Computed values

When CsSnI2Br (Pmmm, no. 47) (relaxed from P21/m) is calculated with r2SCAN meta-GGA, the total energy with respect to the Pmmm structure is 0.030 meV/atom.